Computed values

Formula, Space group, System, Functional, Remark, Result
Co₂Zn₂SnSi, "Amm2, #38", -, PBEsol+DMFT, -, calculated band-gap energy 0.00 eV
Ir₃BeGa₂(111) slab, "P4mm, #99", -, r²SCAN, -, surface energy 1.98 J/m²
C12H8FeN10, C2/m, -, r²SCAN+rVV10, -, shear modulus of elasticity 4.7 GPa; modulus of elasticity 13.0 GPa; Poisson's ratio (μ) 0.40; calculated density 1.68 g/cm^3; bulk modulus 19.1 GPa; A^U 19
Ti₄SiPN₂, "P-6m2, #187", -, r²SCAN, -, bulk modulus B_0 194 GPa
La₂HfVN₅(100) slab, "Cmc2₁, #36", "La₂HfVN₅ termination above La₂HfVN₅, from the bulk band edges", r²SCAN, -, surface ionisation energy 3.57 eV
HfRhAl, "Pnma, #62", "indium atom occupying an aluminum lattice site, 1/8 substitution", optPBE-vdW, doubtful: it includes the strain energy of another functional's geometry, energy of substitution 1.17 eV
C16H18O6, P-1, -, r²SCAN+rVV10, -, bulk-to-shear modulus ratio 2.64; v_l 3.71 km/s; v_t 1.86 km/s; average acoustic velocity 2.09 km/s; Debye temperature (Θ_D) 304 K; minimum lattice thermal conductivity κ_min 0.99 W m-1 K-1
ZnIn2F4, P21/m, -, r²SCAN+rVV10, -, energy above hull (E_hull) 119 meV per atom; E_coh 3.59 eV per atom; calculated density 5.35 g/cm^3